DFT results

Task: estimate the r²SCAN result for monoclinic Cu2SiS3.
Answer: large-polaron binding energy for holes 22 meV and binding energy Eb of the Frohlich electron polaron 11 meV

Task: estimate the r²SCAN result for YAl3N4 (Cm).
Answer: large-polaron binding energy for holes 240 meV and binding energy Eb of the Frohlich electron polaron 62 meV

Q: What does r²SCAN give for PtS (P42/m)?
A: The large-polaron binding energy for holes is 2 meV and the binding energy Eb of the Frohlich electron polaron is 2 meV.

Task: estimate the r²SCAN result for Ga2SbAs (I-42d).
Answer: large-polaron binding energy for holes 3 meV and binding energy Eb of the Frohlich electron polaron 1 meV

Q: What does r²SCAN give for SrZrO3 (Pnma, orthorhombic)?
A: The large-polaron binding energy for holes is 553 meV and the binding energy Eb of the Frohlich electron polaron is 188 meV.

Q: What does r²SCAN give for PbTi2O5 (Pmmn)?
A: The large-polaron binding energy for holes is 192 meV and the binding energy Eb of the Frohlich electron polaron is 210 meV.

Task: estimate the r²SCAN result for Li6WN4 (P42/nmc, tetragonal).
Answer: large-polaron binding energy for holes 171 meV and binding energy Eb of the Frohlich electron polaron 165 meV